When C14H10CoN8O2 in C2/m, monoclinic is calculated with r2SCAN+rVV10, the energy above hull is 367 meV/atom, the cohesive energy is 5.09 eV/atom and the density is 1.64 g/cm³.

When FrSeF6 in R-3m, rhombohedral is calculated with r²SCAN, the energy above hull is 29 meV/atom, the density is 4.48 g/cm³ and the formation energy with spin-orbit coupling is -2.069 eV/atom.

We ran r²SCAN on RaSrPdF6 in Aea2, orthorhombic and found that its energy above hull is 26 meV/atom, its cohesive energy is 4.64 eV/atom, its density is 5.63 g/cm³ and its formation energy with spin-orbit coupling is -3.234 eV/atom.

When Na6(AsF6)F6 in P-1, triclinic is calculated with r²SCAN, the energy above hull is 57 meV/atom, the cohesive energy is 3.63 eV/atom and the density is 2.88 g/cm³.

We ran r²SCAN on Tl2CdF4 in I4/mmm, tetragonal and found that its energy above hull is 27 meV/atom, its cohesive energy is 3.37 eV/atom, its density is 7.48 g/cm³ and its formation energy with spin-orbit coupling is -2.067 eV/atom.

We ran r2SCAN+rVV10 on RbNa2TaSe4 in I-42m and found that its energy above hull is 23 meV/atom, its cohesive energy is 3.98 eV/atom, its density is 4.22 g/cm³ and its formation energy with spin-orbit coupling is -1.201 eV/atom.

When RbNa2Sn2Br7 in Imm2, orthorhombic is calculated with r2SCAN+rVV10, the energy above hull is 49 meV/atom, the cohesive energy is 3.03 eV/atom, the density is 3.92 g/cm³ and the formation energy with spin-orbit coupling is -1.318 eV/atom.

We ran r²SCAN on SrCu(CO3)2 in P-1, triclinic and found that its energy above hull is 18 meV/atom, its cohesive energy is 5.59 eV/atom and its density is 3.80 g/cm³.

When AcAlV2O8 in P-3m1, trigonal is calculated with r²SCAN, the energy above hull is 11 meV/atom, the cohesive energy is 6.33 eV/atom, the density is 4.76 g/cm³ and the formation energy with spin-orbit coupling is -3.061 eV/atom.

When CsAgHg2Cl6 in C2/c, monoclinic is calculated with r2SCAN+rVV10, the energy above hull is 38 meV/atom, the cohesive energy is 2.44 eV/atom, the density is 4.74 g/cm³ and the formation energy with spin-orbit coupling is -1.101 eV/atom.

We ran r2SCAN+rVV10 on Rb3Dy3NpS8 in R-3m, rhombohedral (remark: 4f levels left out) and found that its energy above hull is 4 meV/atom, its density is 4.79 g/cm³, its net moment without 4f moments is 0.00 μB per formula unit and its formation energy with spin-orbit coupling is -2.114 eV/atom.

We ran r2SCAN+rVV10 on RbScIn2Br6 in R-3 and found that its energy above hull is 43 meV/atom, its cohesive energy is 3.38 eV/atom and its density is 3.92 g/cm³.

We ran r²SCAN on K4(O2)6Cl in Im-3 and found that its energy above hull is 51 meV/atom, its cohesive energy is 3.00 eV/atom and its density is 2.18 g/cm³.

When CaNi2O4 in C2/m, monoclinic is calculated with r2SCAN+U, the energy above hull is 98 meV/atom and the density is 4.68 g/cm³.

When Pb2BiInS5 in Cmc21 is calculated with r2SCAN+rVV10, the energy above hull is 18 meV/atom, the cohesive energy is 3.61 eV/atom, the density is 6.71 g/cm³ and the formation energy with spin-orbit coupling is -0.540 eV/atom.

When FeClO2 in P2/c, monoclinic is calculated with r2SCAN+U, the energy above hull is 222 meV/atom and the density is 4.09 g/cm³.